Calculated properties

| Crystal | Symmetry | Method | Result |
|---|---|---|---|
| K$_{7}$Au$_{3}$O$_{2}$ | I4/mmm | DFT (r2SCAN) | O-site V$_{zz}$ 0.62 ×10²¹ V/m²; O quadrupolar asymmetry parameter η$_{Q}$ 0.00; magnitude of C$_{Q}$(O) 0.381 MHz; highest nuclear quadrupole resonance frequency of oxygen 0.114 MHz |
| Fr$_{3}$Br$_{2}$F | Cmcm | r²SCAN+rVV10 | F-site V$_{zz}$ 0.25 ×10²¹ V/m²; F quadrupolar asymmetry parameter η$_{Q}$ 0.44 |